| formula | symmetry | method | cohesive energy per unit volume (AFQMC) [eV/Å³] |
|---|---|---|---|
| LiSi2N3 | Cmc21, orthorhombic | derived from r2SCAN and from AFQMC on cohesion (with the RPA's size correction) | 0.5798 |